First-principles data

* hexagonal BaPtO3 in No. 186: DFT (r2SCAN) heat capacity at constant volume (50 K) 27.0 J/(mol K), heat capacity at constant volume (100 K) 48.5 J/(mol K), heat capacity at constant volume (200 K) 80.5 J/(mol K), heat capacity at constant volume (298 K) 98.5 J/(mol K), heat capacity at constant volume (600 K) 117.0 J/(mol K), heat capacity at constant volume (1000 K) 122.0 J/(mol K)
* tetragonal Ni7SbAs2 in No. 139: r2SCAN+rVV10, harmonic maximum phonon frequency (r2SCAN) 308 cm⁻¹, DFT (r2SCAN) vibrational entropy at T = 298 K 313 J/(mol K), r2SCAN imaginary soft-mode frequency (most negative value, 0 if none) 0 cm⁻¹, one-dimensional root-mean-square displacement of antimony at 0 K from r2SCAN 0.0333 Å, r2SCAN Sb-projected mean phonon frequency ⟨ω⟩ 152 cm⁻¹, mean force constant of Sb (r2SCAN) 188 N/m
* orthorhombic SeO2 in No. 19: a learned potential, harmonic, on a structure that the potential relaxed and DFT didn't upper-to-lower edge frequency ratio of the lowest phonon band gap (machine-learning potential, 1 if no gap) 1.1, vibrational zero-point energy calculated with a machine learning force field 69.1 meV/atom, vibrational entropy at 298 K from a machine-learning potential 67.5 J/(mol K) [experimental value: SeO2 (tetragonal, P42/mbc): standard entropy 66.7 J/(mol K) (298 K)]
* monoclinic Ti3Rh6Al in No. 11: DFT (r2SCAN) hull distance 68 meV/atom, E_coh per atom 5.88 eV atom⁻¹, density of states at the Fermi energy 0.55 per eV per atom, bare Sommerfeld coefficient 12.9 mJ/(mol K²), calculated density 9.21 g/cm3